Calculated properties

LaNiSb3 in #57
functional: r2SCAN
states at the Fermi level: 0.27 per eV per atom

BAlIn2N3P in #38
functional: r2SCAN+rVV10
hole mass (harmonic mean over directions): 0.506 m_e
energy of mixing from BAl3N3P and BIn3N3P in the Amm2 structure: 61.59 meV/atom

Ti2VGa in #40
functional: r2SCAN
nearest neighbours (Ti–Ti): 2.49 Å
nearest neighbours (Ti–V): 2.49 Å
nearest neighbours (Ti–Ga): 2.76 Å

a-Al2O3–ZrO2 (60 mol% Al2O3, 40 mol% ZrO2)
functional: r2SCAN
remark: a learned potential made the glass
static dielectric constant: 12.232

Zr6TiZn5 in Cmmm
functional: r2SCAN
resistivity times mean free path along worst axis: 36.0 ×10⁻¹⁶ Ω m²

RbTh2Se6 in #71
functional: r2SCAN+rVV10
nearest neighbours (Se–Se): 2.73 Å
nearest neighbours (Th–Se): 2.97 Å
nearest neighbours (Rb–Se): 3.49 Å

omega-WB2
functional: r2SCAN
plasma energy (a): 5.2 eV
plasma energy (c): 6.7 eV

Rb2PtC2 in #164
functional: HSE06
calculated least direct gap: 1.79 eV
calculated band gap with spin-orbit coupling: 1.48 eV
calculated least direct gap with spin-orbit coupling: 1.48 eV

SrSc2O4 in #15
functional: r2SCAN
electron density of states mass: 5.4 m_e
effective density of conduction states at 300 K: 3.1e+20 per cm³
distance to the next conduction band: 0.00 eV
hole mass: 3.0 m_e
hole density of states mass: 6.5 m_e
effective density of valence states at 300 K: 4.2e+20 per cm³

HgMnF2 in #166
functional: HSE06
sizes of the largest moments within atomic spheres (Mn): 4.29 μB

MgMoO4·H2O in #2
functional: r2SCAN
elastic constant (C44): 27.1 GPa
elastic constant (C55): 22.3 GPa
elastic constant (C66): 44.6 GPa
elastic constant (C14): -3.9 GPa
elastic constant (C15): -1.0 GPa
elastic constant (C16): 2.3 GPa

Cs2MgHF3 in #71
functional: r2SCAN
energy above hull: 23 meV/atom
cohesive energy: 3.72 eV/atom
density: 4.44 g/cm³

CuInSb2Se5 in #36, 121Sb Mössbauer parameters
functional: r2SCAN+rVV10
mean isomer shift against InSb: -5.90 mm/s

Ba2ZrMnO6 in #225
functional: AM05+U+SOC
remark: not the ground state; doubtful
mean electron mass: 0.43 electron masses

Tl3CeDy2S6 in C2/m
functional: r2SCAN+rVV10
electron mass (at 8° from [101]): 2.4 m_e
electron mass (at 14° from [10−1]): 5.5 m_e
electron mass (along b): 8.5 m_e

LaCu2O4 in C2/c
functional: r2SCAN+U
density: 6.49 g/cm³
energy above competing phases: -21 meV/atom

Hf3Zr3MnSn2 in P-62m
functional: r2SCAN
density: 9.39 g/cm³

Na3Mn2CrSe6 in C2/m
functional: r2SCAN
field gradient Vzz (Mn): 0.57 ×10²¹ V/m²
field gradient's asymmetry (Mn): 0.08
quadrupole coupling size (Mn): 4.54 MHz
highest NQR line (Mn): 1.36 MHz
field gradient Vzz (Cr): 0.54 ×10²¹ V/m²
field gradient's asymmetry (Cr): 0.06

FeCoPt3 in #11
functional: r2SCAN
volume: 14.0 Å³ per atom

AlB2 in #166
functional: r2SCAN
root-mean-square Fermi velocity: 10.28 10⁵ m/s
plasma frequency along a: 7.48 eV
plasma frequency along b: 7.48 eV
plasma frequency along c: 8.36 eV

BaPtGe3 in #107
functional: r2SCAN
electrons per atom (filled shells, Ge 4p): 2.9
band centre from the Fermi level (filled shells, Ge 4p): -3.31 eV

Fe9Al8In4 in #1, +0.75% biaxial strain parallel to (100)
functional: HSE06
density of states within about 0.4 eV of the Fermi level: 0.224 states/eV per atom
spin polarisation near the Fermi level: -16.08 %
largest spin moment on one atom: 2.796 μB

CaNiF4 in I4/mcm
functional: r2SCAN+U
Curie Weiss temperature: 7.5 K

Ba2SiTe4(11-2) surface in #11
functional: r2SCAN+rVV10
surface energy: 0.41 J/m²

rock salt SrSe in #225, selenium self-interstitial
functional: r2SCAN+rVV10 with HSE06 band edges
zero phonon line (electron capture at charge +1): 2.70 eV
relaxation energy (electron capture at charge +1): 0.42 eV
emission peak if radiative (electron capture at charge +1): 2.28 eV
emission width at 300 K (electron capture at charge +1): 0.35 eV

Sc2GaGe2 in #127
functional: r2SCAN
plasma frequency: 3.86 eV
rms Fermi velocity: 4.82 ×10⁵ m/s
resistivity times mean free path: 16.8 ×10⁻¹⁶ Ω m²
lowest plasma frequency: 3.61 eV
highest plasma frequency: 3.98 eV
resistivity times mean free path along best axis: 16.2 ×10⁻¹⁶ Ω m²

Ca3Cu2Zn3 in #63
functional: r2SCAN
unscreened plasma energy of free electrons: 3.76 eV
least unscreened plasma energy over polarisations: 2.48 eV
lowest plasmon: 11.30 eV
plasmonic quality −ε1/ε2 at 633 nm: 0.90
sunlight absorbed by an opaque piece: 27 %
daylight through a 10 nm film: 34 %

InAlPBi in #115
functional: PET-OMAD-S (machine-learned potential)
bulk modulus: 52 GPa

KOsONCl5 in #11
functional: r2SCAN+rVV10
energy above hull: 17 meV/atom
cohesive energy: 3.67 eV/atom
density: 3.37 g/cm³
formation energy with spin-orbit coupling: -1.028 eV/atom

TiCo3Ir2Al2 in #115
functional: r2SCAN
mean Bader charge (Ti): 1.51 e
mean Bader charge (Co): -0.16 e
mean Bader charge (Ir): -2.56 e
mean Bader charge (Al): 2.05 e

MgCd3SSe3 in #160
functional: HSE06
lowest optical phonon at the zone centre (negative if imaginary): 31.06 cm⁻¹

CaPd5Bi2 in #139
functional: r2SCAN
interband ε2 (0.5 eV): 80
interband ε2 (0.75 eV): 60
interband ε2 (1 eV): 41
interband ε2 (1.25 eV): 32
interband ε2 (1.5 eV): 27
interband ε2 (2 eV): 21